formula, space group, system, theory, result
ZnIn2Te3S, P1, at 300 K, r2SCAN+rVV10, wavenumber below which vibrational modes carry 50% of the heat current 29 cm^-1; wavenumber below which vibrational modes carry 90% of the heat current 54 cm^-1
BaSrMg6Ag4, "Pmma, orthorhombic", (2+2) SL, DFT-PBEsol, calculated band gap 0.00 eV